1. Ag2SnGeTe4 (Fmm2): PBEsol unit cell volume 1003 Å³, number of atoms in the cell 32
2. MnSi3P3 (P21): r2SCAN conventional cell volume 459.5 Å³, number of atoms in the cell 28